crystal  symmetry  theory  result
B5P3Sb2  R3m  DFT-r2SCAN  volume of the conventional unit cell (hexagonal axes, 30 atoms) 425.6 Å³
orthorhombic CaPbZr₂O₆  Pmm2, orthorhombic  MACE-MPA-0 (machine-learned potential)  unit cell volume 150.5 Å³; number of atoms in the cell 10
TaPd9InGa  I4/mmm  DFT-r2SCAN  volume of the unit cell (Z = 4) 731.9 Å³
monoclinic RuPdCo₂Ge₄  Pm, monoclinic  DFT-PBE  unit cell volume 116.6 Å³; number of formula units Z 1
cubic MnCo₂Al  Fm-3m, cubic  r²SCAN+rVV10  unit cell volume (16 atoms) 180.0 Å³; volume per atom 11.25 Å³
orthorhombic Rb₂ZnH₄  Pnma, orthorhombic  DFT-r2SCAN  cell volume V (28 atoms) 515.8 Å³
orthorhombic Zr₂Cu₄SiGe₃  Amm2, orthorhombic  r²SCAN+SOC  volume of the unit cell 302.2 Å³; number of atoms in the cell 20
TiVW2N2  Imm2  DFT-PBE  unit cell volume (Z = 2) 140.1 Å³; volume per atom 11.67 Å³
cubic ZnGa₂  Fm-3m, cubic  DFT-PBEsol  conventional cell volume (12 atoms) 213.5 Å³; volume per atom 17.79 Å³
tetragonal Na₃IrH₄  I4/mmm, tetragonal  DFT-r2SCAN  unit cell volume (Z = 2) 189.8 Å³; volume per atom 11.86 Å³
delta-HfN  -  DFT-PBE  volume of the unit cell 93.72 Å³; number of formula units Z 4
orthorhombic ordered Sn₀.₅Si₀.₅O₂  Cmmm, orthorhombic  rev-vdW-DF2  unit cell volume (12 atoms) 123.1 Å³
monoclinic NaNpI₄  C2/m, monoclinic  r²SCAN+rVV10  conventional cell volume 490.1 Å³; number of atoms in the cell 12
rhombohedral CrV₆Sb₃O₂₄  R3, rhombohedral  r²SCAN+U  unit cell volume (hexagonal axes, Z = 3) 1588 Å³
monoclinic Sr₃NiAg  C2/m, monoclinic  DFT-r2SCAN  unit-cell volume 713.0 Å³; number of formula units Z 4; volume per atom 35.65 Å³
CsNaLiBr3  Cmcm  r²SCAN+rVV10  unit-cell volume (Z = 4) 734.4 Å³; volume per atom 30.60 Å³
monoclinic Al₂V₂BO₈  P2₁, monoclinic  DFT-HSE06  unit cell volume 230.4 Å³; number of atoms in the cell 26
tetragonal Cu₂GaBS₄  I-4, tetragonal  r²SCAN+rVV10  unit cell volume (Z = 2) 257.3 Å³
orthorhombic MoTcB₄  Pmmn, orthorhombic  DFT-r2SCAN  conventional cell volume 110.9 Å³; number of atoms in the cell 12; volume per atom 9.240 Å³
orthorhombic Cr₂RuO₆  Cmmm, orthorhombic  DFT-PBE  unit cell volume 359.6 Å³; number of atoms in the cell 36
rock-salt AlAs  Fm-3m, cubic  RPBE  unit cell volume 152.2 Å³; number of formula units Z 4
triclinic BiRu₂O₅  P-1, triclinic  r²SCAN+rVV10  cell volume (32 atoms) 386.2 Å³
cubic WS₃  Pm-3m, cubic  DFT-PBEsol  unit cell volume (Z = 1) 99.83 Å³
tetragonal Al₅P₂AsSb₂  I-4m2, tetragonal  DFT-r2SCAN  volume of the unit cell 486.1 Å³; number of formula units Z 2
cubic Sc₃As₄  I-43d, cubic  DFT-r2SCAN  unit cell volume (Z = 4) 547.6 Å³
tetragonal MnFe₃Ag₂Al₆  I4mm, tetragonal  DFT-PBEsol  conventional cell volume 314.9 Å³; number of formula units Z 2
Zr3Mo3GaSn  R3  DFT-PBEsol  unit cell volume (hexagonal axes) 429.5 Å³; number of atoms in the cell 24
tetragonal CuBi₂O₆  P4₂/mnm, tetragonal  DFT-r2SCAN  unit-cell volume 229.1 Å³; number of atoms in the cell 18
orthorhombic MgCd₂SSe₂  Immm, orthorhombic  PET-MAD-S 1.6 (machine-learned potential)  unit cell volume (12 atoms) 255.6 Å³
rhombohedral RbCu₃Se₂  R-3m, rhombohedral  r²SCAN+rVV10  conventional cell volume (hexagonal axes, 18 atoms) 400.5 Å³
Pd4Au3Sb2  C2/m  DFT-r2SCAN  cell volume (18 atoms) 313.2 Å³
monoclinic Au₃AlSbBi  P2₁/m, monoclinic  DFT-PBEsol  cell volume 258.4 Å³; number of atoms in the cell 12